First-principles data

DFT-PBEsol run on Ba2SeS2 (C2/m) finished: lowest optical phonon frequency at Γ (imaginary shown as negative) = 65.88 cm-1, average ε∞ = 6.348, static refractive index n(0) averaged over directions = 2.520
PET-OMAD-S+D3(BJ) (machine-learned potential) run on Mg-Ti-Rh-Ga compound MgTiRhGa (F-43m) finished: lowest optical phonon frequency at Γ (imaginary shown as negative) = 175.8 cm-1
DFT-r2SCAN run on yttrium molybdenum germanide YMoGe (P4/nmm) finished: lowest optical phonon frequency at Γ (imaginary shown as negative) = 100.4 cm-1
DFT-HSE06 run on cobalt hafnium niobium silicide Co4HfNbSi4 (Cmmm), +2.4% uniaxial strain along [100], other dimensions held finished: lowest optical phonon frequency at Γ (imaginary shown as negative) = 112.2 cm-1
DFT-PBEsol run on HgZn4Te4S (I-4) finished: lowest optical phonon frequency at Γ (imaginary shown as negative) = 44.37 cm-1
optB88-vdW run on ε-MoO3, +1.5% uniaxial strain along [001] finished: lowest optical phonon frequency at Γ (imaginary shown as negative) = 83.73 cm-1
Stillinger-Weber (force field) run on CdZn3Hg2S5Se (Cm), +1.2% biaxial strain in the (001) plane finished: lowest optical phonon frequency at Γ (imaginary shown as negative) = 53.67 cm-1
DFT-r2SCAN run on A15 V3Au (Pm-3n) finished: lowest optical phonon frequency at Γ (imaginary shown as negative) = 86.28 cm-1
MACE-MPA-0 (machine-learned potential) run on PtNiGe2Si2 (R-3m), +2.4% uniaxial strain along [0001], other dimensions held finished: lowest optical phonon frequency at Γ (imaginary shown as negative) = 34.33 cm-1
DFT-PBEsol run on strontium copper indium germanide SrCuIn2Ge (I4mm) finished: lowest optical phonon frequency at Γ (imaginary shown as negative) = 76.94 cm-1
PET-OMat-S (machine-learned potential) run on CsNaTlBi (R3m) finished: lowest optical phonon frequency at Γ (imaginary shown as negative) = 36.66 cm-1
DFT-PBEsol run on VO (P4/nmm) finished: lowest optical phonon frequency at Γ (imaginary shown as negative) = 175.0 cm-1